Calculated properties

When TlZnPO<sub>4</sub> (P2<sub>1</sub>) is calculated with r2SCAN shifted to the HSE06 gap, the static refractive index n(0) is 1.81, the clamped-ion dielectric permittivity ε(∞) is 3.26, the 589 nm refractive index is 1.84, the long-wavelength Δn is 0.008, the Δn(589 nm) is 0.010 and the Abbe number is 36.
When Ru<sub>i</sub> in glassy O<sub>0.6667</sub>Zr<sub>0.3333</sub> (site-averaged) is calculated with HSE (remark: this method missed its lab check; a learned potential made the glass), the vertical trap level above the valence band edge for q = +1 → 0 is 4.56 eV, the E<sub>c</sub> − E<sub>vert</sub>(+1→0) is 0.60 eV, the vertical trap level above the valence band edge for q = 0 → +1 is 2.51 eV and the E<sub>c</sub> − E<sub>vert</sub>(0→+1) is 2.69 eV.
When the magnesium cadmium sulfide MgCd<sub>3</sub>S<sub>4</sub> (P-43m) (T = 300 K) is calculated with r2SCAN+rVV10, the cutoff frequency for 50% of the phonon heat transport is 33 cm⁻¹ and the cutoff frequency for 90% of the phonon heat transport is 67 cm⁻¹.
When the cesium magnesium silver telluride CsMgAgTe<sub>2</sub> (I-4m2) is calculated with GGA-PBEsol, the static ε<sub>r</sub> is 11.
We ran HSE on CuRhAsO<sub>6</sub> (P-31c) and found that its calculated lowest direct bandgap is 0.44 eV.
We ran r2SCAN shifted to the HSE06 gap on the barium technetium oxide BaTc<sub>2</sub>O<sub>8</sub> (C2/m) and found that its static refractive index n(0) is 2.03, its clamped-ion dielectric permittivity ε(∞) is 4.11, its 589 nm refractive index is 2.10, its long-wavelength Δn is 0.044, its Δn(589 nm) is 0.050 and its Abbe number is 21.
We ran r2SCAN+U+rVV10 on the cesium potassium manganese bromide Cs<sub>3</sub>KMn<sub>2</sub>Br<sub>8</sub> (P-3m1) and found that its m<sub>e</sub>* (DOS) is 0.48 m_e, its N<sub>C</sub> (300 K) is 8.4e+18 cm^-3, its ΔE to next CB (same spin) is 0.29 eV, its m<sub>h</sub> is 3.2 m_e, its density of states effective mass of holes is 4.1 m_e and its N<sub>v</sub> at room temperature is 2.1e+20 cm^-3.
When Na(H<sub>3</sub>PO<sub>4</sub>)(HSO<sub>4</sub>) (P2<sub>1</sub>) is calculated with r2SCAN+rVV10, the average self-force constant of Na is 50 N/m, the average self-force constant of H is 206 N/m, the average self-force constant of P is 1071 N/m, the average self-force constant of S is 1289 N/m and the average self-force constant of O is 431 N/m.
When Ag<sub>3</sub>IF<sub>3</sub> (C2/m) is calculated with r²SCAN, the unscreened intraband plasma energy is 2.11 eV, the minimum unscreened plasma energy over polarizations is 0.29 eV, the lowest volume plasmon energy E<sub>p</sub> is 2.27 eV, the spectral width of the transmission window above the plasmon is 1.10 eV, the absorptance averaged over the solar spectrum in the opaque limit is 70 % and the fraction of daylight transmitted by a 10-nm-thick film is 84 %.
We ran r2SCAN shifted to the HSE06 gap on Ca2MgIrO6 (C2/m) and found that its refractive index (589 nm, 25° from c) is 3.04, its RI at 589 nm (vibration direction 51° from a) is 3.22 and its real part of the refractive index at 589 nm with the electric field 24° off the b axis is 3.60.
We ran r2SCAN, against HSE06's band edges on As on Se's site in Ac3BSe6 (Cmc21) and found that its donor energy level below the bottom of the conduction band is 1.55 eV, its dopant acceptor ionization energy E<sub>A</sub> − E<sub>V</sub> is 0.94 eV and its deepest defect energy level (above the VBM or below the CBM, whichever is closer) is 0.94 eV.
We ran r2SCAN with spin–orbit coupling on ZnZrCl6 (P-31c) and found that its valence-band spin splitting is 0.00 meV, its k-linear spin-splitting coefficient of the valence band is 0.00 eV Å, its SOC-induced conduction-band spin splitting is 0.00 meV and its conduction band spin splitting parameter α<sub>c</sub> is 0.00 eV Å.
When a film of cubic Cs₂PtCl₆(110) on β-PbF₂(110), coincidence cell 2 is calculated with r2SCAN+rVV10, the interfacial work of separation is 0.162 J/m², the smallest cross-interface atomic separation is 2.96 angstrom and the interface dipole is 0.182 eV.
When TaNb2Mo (P4/mmm) is calculated with r²SCAN, the atomic volume is 17 A^3/atom.
We ran SCAN on the barium iridium platinum oxide Ba<sub>2</sub>IrPtO<sub>6</sub> (Fm-3m) (remark: not the ground state; doubtful: a missing or small moment may come from starting with too little spin, or none) and found that its total magnetic moment per atom is 0.0 μB per atom.
We ran HSE on NiMnO<sub>2</sub>F<sub>2</sub> (P2/c) and found that its calculated energy band gap is 3.4 eV.
We ran r2SCAN with spin–orbit coupling on the Ba-Sr-Au-Bi compound BaSrAuBi (F-43m) and found that its valence-band spin splitting is 64 meV, its k-linear spin-splitting coefficient of the valence band is 1.5 eV Å and its SOC-induced conduction-band spin splitting is 1 meV.
We ran HSE on WC-type ZrTe (remark: without LO-TO splitting) and found that its highest Γ-point phonon frequency is 212 cm⁻¹.
We ran r²SCAN on the calcium nickel silicide CaNiSi<sub>2</sub> (P6<sub>3</sub>/mmc) and found that its mean Ca Bader volume is 14.1 Å3, its mean Ni Bader volume is 16.3 Å3 and its mean Si Bader volume is 19.3 Å3.
When Cs2MgSnTe4 (I-42m) is calculated with WC, the calculated direct band gap is 1.343 eV.
When the Ag-Zn-Al compound AgZn<sub>2</sub>Al (Pmmm) is calculated with r²SCAN, the Drude plasma frequency is 7.56 eV, the √⟨v_F²⟩ is 11.5 ×10⁵ m/s, the resistivity–mean free path product (ρλ) is 10.6 ×10⁻¹⁶ Ω m², the ħω_p,min is 6.64 eV, the maximum plasma frequency is 8.13 eV and the ρ<sub>0λ</sub> along the best axis is 9.31 ×10⁻¹⁶ Ω m².
When the calcium silver gold nitride Ca<sub>4</sub>AgAuN<sub>2</sub> (Amm2) is calculated with HSE, the calculated energy band gap is 0.0 eV.
When the Sc-Mg-Rh-Cu compound Sc<sub>4</sub>MgRh<sub>2</sub>Cu (R-3m) is calculated with r²SCAN, the formation energy per atom is -0.6 eV/atom.
We ran r²SCAN on the platinum tin sulfide PtSnS (P2<sub>1</sub>3) and found that its formation energy per atom is -0.7 eV/atom.